Simulation summary

Bi3CeNa3Se8 [R-3m] by r²SCAN+rVV10 → calculated minimum vertical band gap in the presence of SOC 0.99 eV
ordered MoGe0.25Sn0.75 [P-6m2] by DFT-PBEsol → min. optical phonon freq. at Γ (imag. as negative) 72.92 cm^-1
Ti0.25Lu0.75B2 [P6/mmm], random solid solution by DFT-r2SCAN → enthalpy of mixing 45.3 meV/atom, interaction parameter Ω 0.725 eV per shared site, crystal density 8.73 g/cm³, unit-cell volume increase over the Vegard value 0.2 %
Al4Pd2LaCa [Amm2] by DFT-r2SCAN → abs. cross section per particle volume (small sphere in water, 400–700 nm) 19 μm²/μm³, abs. cross section per particle volume (small sphere in water, 700–1350 nm) 7.0 μm²/μm³